Calculated properties

Ag2ScAlTe4 in I-4, at 300 K
functional: r2SCAN+rVV10
wavenumber below which vibrational modes carry 50% of the heat current: 18 cm-1
wavenumber below which vibrational modes carry 90% of the heat current: 77 cm-1

monoclinic SnCrSe3 in P21/m, temp. 300 K
functional: r2SCAN+rVV10
wavenumber below which vibrational modes carry 50% of the heat current: 35 cm-1
wavenumber below which vibrational modes carry 90% of the heat current: 96 cm-1